{"formula": "TeO3", "sg": "Pnma", "xc": "r²SCAN", "average on-site harmonic force constant for tellurium [N/m]": 682, "average on-site harmonic force constant for oxygen [N/m]": 253}